r2SCAN+rVV10 gives antimony-121 Mössbauer spectra of ytterbium cadmium antimonide YbCd₂Sb₂ (No. 164) an isomer shift (IS) at the Sb site relative to InSb of 0.96 mm/s, a signed quadrupole coupling constant (QCC) of Sb of -0.65 mm/s, an EFG Vzz (Sb) of 1.48 ×10²¹ V/m² and a η of the EFG at Sb of 0.00.
r2SCAN+rVV10 predicts that C₁₀H₁₈O₄Pb (No. 2) has an electron effective mass along a direction 19° from [100] of 1.6 m₀ and an effective electron mass at 19° to the b* axis of 3.2 m₀.
DFT-r2SCAN gives a (110) slab of silver cobalt ruthenium oxide AgCo₃Ru₄O₁₂ (No. 204) a surface energy σ of 1.47 J m⁻².
DFT-r2SCAN gives PdAuGa₂ intermetallic (No. 12) a shortest Pd–Ga distance of 2.57 Å and a shortest Au–Ga distance of 2.65 Å.
DFT-HSE06 predicts that FePt₂Ni₆ intermetallic (No. 12) has a net spin moment of 1.00 Bohr magnetons per atom.
r2SCAN with HSE06 band edges gives Ba on Ga's site in wurtzite GaN (P63mc) (remark: further charges may be stable) a number of unpaired electrons per defect of charge +1 of 2, a number of unpaired electrons per defect of charge 0 of 1 and a number of unpaired electrons per defect of charge -1 of 0.00.
EAM (force field) predicts that WAl₂Cu intermetallic (No. 123) (remark: doubtful: it relaxed to a cell whose proportions differ from the given one's by over 8%) has a K0 of 107 GPa.
r2SCAN+rVV10 gives Pd1 S1 Se1 (No. 19) a mh* along c of 0.29 m₀, a hole mass along the b-axis of 1.6 m₀ and a mh* (∥ a) of 2.4 m₀.
DFT-PBEsol predicts that As1 Br2 Ca4 P1 (No. 10) has a volume of 26.7 Å³/atom.
r2SCAN+rVV10 gives In₂Bi intermetallic (No. 139) a DOS at EF with SOC of 0.48 per eV per atom.
DFT-HSE06 gives B1 Ca1 O5 Ru1 (No. 15) a calculated minimum direct band gap of 2.18 eV.
DFT-r2SCAN gives Ni2Pd3Pt (C2/m) a saturation magnetic polarisation Js of 0.44 T and a Fermi-level spin polarization of -54 %.